Simulation summary

When AuLa₂Rh₃Sn₄ (P4̄m2, #115) is calculated with DFT (r2SCAN), the plasma energy ħω_p is 4.12 eV, the r.m.s. Fermi speed is 4.78 ×10⁵ m/s, the ρλ is 14.5 ×10⁻¹⁶ Ω m², the plasma frequency along the direction where it is lowest is 2.87 eV, the largest principal value of ω_p is 4.62 eV and the ρλ product along the best axis is 11.6 ×10⁻¹⁶ Ω m². When Al₂Au₈Nb (C2/m, #12) is calculated with DFT (r2SCAN), the plasma energy ħω_p is 4.40 eV, the r.m.s. Fermi speed is 5.62 ×10⁵ m/s, the ρλ is 15.3 ×10⁻¹⁶ Ω m², the plasma frequency along the direction where it is lowest is 3.58 eV, the largest principal value of ω_p is 5.19 eV and the ρλ product along the best axis is 10.9 ×10⁻¹⁶ Ω m². We ran DFT (r2SCAN) on CuHfSnZn (Pmmm, #47) and found that its plasma energy ħω_p is 5.08 eV, its r.m.s. Fermi speed is 7.56 ×10⁵ m/s, its ρλ is 15.3 ×10⁻¹⁶ Ω m², its plasma frequency along the direction where it is lowest is 4.96 eV, its largest principal value of ω_p is 5.30 eV and its ρλ product along the best axis is 13.9 ×10⁻¹⁶ Ω m². We ran DFT (r2SCAN) on Hf₂In₃Ti (Cmmm, #65) and found that its plasma energy ħω_p is 3.81 eV, its r.m.s. Fermi speed is 4.77 ×10⁵ m/s, its ρλ is 17.1 ×10⁻¹⁶ Ω m², its plasma frequency along the direction where it is lowest is 2.70 eV, its largest principal value of ω_p is 4.43 eV and its ρλ product along the best axis is 12.5 ×10⁻¹⁶ Ω m². We ran r2SCAN+rVV10 on Na₃PoS₂ (Ibam, #72) and found that its plasma energy ħω_p is 1.61 eV, its r.m.s. Fermi speed is 2.19 ×10⁵ m/s, its ρλ is 68.4 ×10⁻¹⁶ Ω m², its plasma frequency along the direction where it is lowest is 0.42 eV, its largest principal value of ω_p is 2.70 eV and its ρλ product along the best axis is 29.5 ×10⁻¹⁶ Ω m². When Rh₃Si₂Sr (P6/mmm, #191) is calculated with DFT (r2SCAN), the plasma energy ħω_p is 4.86 eV, the r.m.s. Fermi speed is 6.97 ×10⁵ m/s, the ρλ is 15.9 ×10⁻¹⁶ Ω m², the plasma frequency along the direction where it is lowest is 2.82 eV, the largest principal value of ω_p is 7.41 eV and the ρλ product along the best axis is 7.41 ×10⁻¹⁶ Ω m². When La2Pt6Ge (C2/m) is calculated with DFT (r2SCAN), the plasma energy ħω_p is 3.39 eV, the r.m.s. Fermi speed is 4.63 ×10⁵ m/s, the ρλ is 21.6 ×10⁻¹⁶ Ω m², the plasma frequency along the direction where it is lowest is 3.08 eV, the largest principal value of ω_p is 3.69 eV and the ρλ product along the best axis is 17.4 ×10⁻¹⁶ Ω m². We ran DFT (r2SCAN) on AuIr₃La₂Sb₄ (P4̄m2, #115) and found that its plasma energy ħω_p is 3.77 eV, its r.m.s. Fermi speed is 5.41 ×10⁵ m/s, its ρλ is 19.9 ×10⁻¹⁶ Ω m², its plasma frequency along the direction where it is lowest is 2.12 eV, its largest principal value of ω_p is 4.37 eV and its ρλ product along the best axis is 15.0 ×10⁻¹⁶ Ω m². We ran DFT (r2SCAN) on Al₂Pd₂Ti₃ (R3̄m, #166) and found that its plasma energy ħω_p is 2.32 eV, its r.m.s. Fermi speed is 3.27 ×10⁵ m/s, its ρλ is 31.9 ×10⁻¹⁶ Ω m², its plasma frequency along the direction where it is lowest is 2.23 eV, its largest principal value of ω_p is 2.50 eV and its ρλ product along the best axis is 29.6 ×10⁻¹⁶ Ω m². When O₆Pt₂Y (P3̄1m, #162) is calculated with DFT (r2SCAN), the plasma energy ħω_p is 1.41 eV, the r.m.s. Fermi speed is 1.32 ×10⁵ m/s, the ρλ is 34.2 ×10⁻¹⁶ Ω m², the plasma frequency along the direction where it is lowest is 1.15 eV, the largest principal value of ω_p is 1.81 eV and the ρλ product along the best axis is 21.1 ×10⁻¹⁶ Ω m². We ran DFT (r2SCAN) on BFeLaN (P4/nmm, #129) and found that its plasma energy ħω_p is 2.65 eV, its r.m.s. Fermi speed is 3.52 ×10⁵ m/s, its ρλ is 25.4 ×10⁻¹⁶ Ω m², its plasma frequency along the direction where it is lowest is 1.57 eV, its largest principal value of ω_p is 3.05 eV and its ρλ product along the best axis is 19.3 ×10⁻¹⁶ Ω m². When In₅La₂Zn₃ (Ibam, #72) is calculated with DFT (r2SCAN), the plasma energy ħω_p is 3.70 eV, the r.m.s. Fermi speed is 6.68 ×10⁵ m/s, the ρλ is 26.0 ×10⁻¹⁶ Ω m², the plasma frequency along the direction where it is lowest is 2.81 eV, the largest principal value of ω_p is 4.09 eV and the ρλ product along the best axis is 22.8 ×10⁻¹⁶ Ω m². We ran DFT (r2SCAN) on La3Mg7Ir4 (C2/m) and found that its plasma energy ħω_p is 2.90 eV, its r.m.s. Fermi speed is 4.16 ×10⁵ m/s, its ρλ is 26.1 ×10⁻¹⁶ Ω m², its plasma frequency along the direction where it is lowest is 2.46 eV, its largest principal value of ω_p is 3.24 eV and its ρλ product along the best axis is 20.7 ×10⁻¹⁶ Ω m². We ran DFT (r2SCAN) on Al₇Cu₂Sr₃ (R3̄m, #166) and found that its plasma energy ħω_p is 4.49 eV, its r.m.s. Fermi speed is 6.54 ×10⁵ m/s, its ρλ is 16.7 ×10⁻¹⁶ Ω m², its plasma frequency along the direction where it is lowest is 3.89 eV, its largest principal value of ω_p is 4.76 eV and its ρλ product along the best axis is 15.4 ×10⁻¹⁶ Ω m². We ran DFT (r2SCAN) on cubic Laves phase Al₂Eu and found that its plasma energy ħω_p is 3.45 eV, its r.m.s. Fermi speed is 3.65 ×10⁵ m/s and its ρλ is 16.0 ×10⁻¹⁶ Ω m². When As₃BaMo₃ (P6₃/m, #176) is calculated with DFT (r2SCAN), the plasma energy ħω_p is 1.76 eV, the r.m.s. Fermi speed is 2.07 ×10⁵ m/s, the ρλ is 35.2 ×10⁻¹⁶ Ω m², the plasma frequency along the direction where it is lowest is 1.31 eV, the largest principal value of ω_p is 2.41 eV and the ρλ product along the best axis is 19.6 ×10⁻¹⁶ Ω m².